First-principles data

rock-salt ClLi, r²SCAN-relaxed geometry / PBEsol (remark: on the structure from r²SCAN, of the electrons alone, at long wavelengths) / refraction index 1.74 / birefringence Δn 0.000 [measured: refractive index = 1.662 (NaCl type, at 589 nm, 291 K)]
In$_{5}$MgNi$_{6}$ (C2/m) / r2SCAN / density of states within about 0.4 eV of the Fermi energy 0.521 states/eV per atom
Al$_{2}$MgSc$_{3}$ (P4/mmm) / r2SCAN / nearest-neighbour bond length d(Sc–Al) 2.93 Å / nearest-neighbour bond length d(Sc–Mg) 3.07 Å
SrAg3As2 (C2/m) / r2SCAN / V$_{zz}$ at the Sr nucleus -0.42 ×10²¹ V/m² / η$_{Q}$(Sr) 0.19 / magnitude of the Sr quadrupole coupling constant 3.13 MHz / highest-frequency Sr NQR line 0.521 MHz
Ga2Al4O9 (P-3c1), holes / HSE06 + SOC / peak thermoelectric power factor per relaxation time at 300 K 19 ×10¹⁰ W/(m K² s) / peak thermoelectric power factor per relaxation time at 600 K 31 ×10¹⁰ W/(m K² s)
TaRh3 on c-BN(001) / r2SCAN / interfacial energy 4.22 J/m^2
GaSe2 (P1) / r²SCAN+rVV10 shifted to the HSE06 gap / refractive index extrapolated to infinite wavelength 2.73 / electronic contribution to the dielectric constant 7.47 / n(589 nm) 3.08 / Δn (long-wavelength limit) 0.304 / birefringence at 589 nm 0.438 / direct optical absorption onset E$_{onset}$ at 1 μm⁻¹ 2.19 eV
FeMoTa$_{2}$ (Fm$\bar{3}$m) / r2SCAN / nearest-neighbour bond length d(Ta–Fe) 2.72 Å / nearest-neighbour bond length d(Ta–Mo) 2.72 Å
AtCl$_{2}$La (P2$_{1}$/m) / r²SCAN+rVV10 shifted to the HSE06 gap / refractive index at 589 nm in a direction 3° from the a axis 2.16 / n$_{b}$(589 nm) 2.25 / refractive index (589 nm, nearly ⊥ ab plane) 2.27
Cs2PtBr2Cl2 (Pmm2) / r²SCAN + SOC / E$_{g}$ (r2SCAN+SOC) 1.85 eV
AuSiF6 (P-1) / HSE06 / max. abs. magnetic moment per Au atom (within atomic spheres) 0.65 μ_B
CuZn$_{2}$Zr$_{3}$ (P4/mmm) / r2SCAN / V$_{zz}$ at the Cu nucleus -2.19 ×10²¹ V/m² / η$_{Q}$(Cu) 0.00 / magnitude of the Cu quadrupole coupling constant 11.6 MHz / highest-frequency Cu NQR line 5.81 MHz / V$_{zz}$ at the Zn nucleus -0.49 ×10²¹ V/m² / η$_{Q}$(Zn) 0.00
CLa$_{6}$N$_{2}$O$_{2}$ (C2/m) / r2SCAN / average volume per atom 20 A^3/atom
hexagonal NdGa$_{2}$(0001)/ferroelectric orthorhombic ZrO$_{2}$(100) interface / r²SCAN+rVV10 / shortest interatomic distance across the interface 2.24 Å / potential step due to the interface dipole -0.39 eV
Mo$_{3}$Si$_{4}$Zr$_{2}$ (Pnma) / r2SCAN / density of states at the Fermi level 0.51 per eV per atom
BBa$_{2}$FN$_{2}$ (Pnma), F$_{\mathrm{N}}$, 4c site (0.31, 0.25, 0.74), most favorable growth conditions for this defect / r²SCAN with HSE06 band edges / formation energy in the 0 charge state with the Fermi level at the valence band maximum 1.55 eV / formation energy in the -1 charge state with the Fermi level at the valence band maximum 4.85 eV / formation energy in the -2 charge state with the Fermi level at the valence band maximum 8.49 eV
BeCd3S2Se2 (R3m), +1% biaxial strain in the (10-10) plane, other dimensions held / RS-DDH / theoretical min. direct gap 1.900 eV
Bi$_{3}$FO$_{14}$Se$_{5}$ (P2$_{1}$) / r2SCAN / elastic modulus c$_{44}$ 25.2 GPa / elastic modulus c$_{55}$ 17.2 GPa / elastic modulus c$_{66}$ 20.8 GPa / elastic modulus c$_{15}$ -1.9 GPa / elastic modulus c$_{25}$ -4.2 GPa / elastic modulus c$_{35}$ 1.3 GPa
GeIn$_{3}$La$_{2}$ (Pmm2) / r2SCAN / free-carrier plasma energy averaged over all directions 3.169 eV / directionally averaged resistivity–mean free path product 24.96 10⁻¹⁶ Ω m²
GaRhRuTi (F$\bar{4}$3m), for T = 600 K / r2SCAN / median mean free path of heat carriers 14 nm / median v$_{g}$ (heat carriers) 2.7 km/s / median τ of heat-carrying phonons 6.0 ps
Mg$_{6}$O$_{8}$VZn (P4/mmm) / r²SCAN+U / Zn 3d orbital occupancy per atom 9.9 / band center ε_3d − E$_{VBM}$ of occupied Zn states -7.24 eV / V 3d orbital occupancy per atom 3.6 / band center ε_3d − E$_{VBM}$ of occupied V states -1.23 eV / O 2p orbital occupancy per atom 5.5 / band center ε_2p − E$_{VBM}$ of occupied O states -5.15 eV
Cu$_{15}$Nb$_{2}$Se$_{20}$V$_{3}$ (P$\bar{4}$2m) / r²SCAN shifted to the HSE06 gap / theoretical onset energy in excess of the band gap E$_{g}$ 0.48 eV / direct optical absorption onset E$_{onset}$ at 10 μm⁻¹ 2.35 eV / direct contribution to the absorption coefficient at 589 nm 0.065 per μm / limiting efficiency of a 0.5-micrometre-thick solar cell based on the direct absorption spectrum 13.9 %
BRh$_{3}$ (Cmcm) / r2SCAN / V$_{zz}$ at the B nucleus -0.33 ×10²¹ V/m² / η$_{Q}$(B) 0.54 / magnitude of the B quadrupole coupling constant 0.329 MHz / highest-frequency B NQR line 0.172 MHz
FeS$_{4}$V$_{2}$ (C2/m) / r²SCAN + SOC / orbital magnetic moment of iron with spins along the b axis 0.058 μ_B / orbital magnetic moment of vanadium with spins along the b axis -0.022 μ_B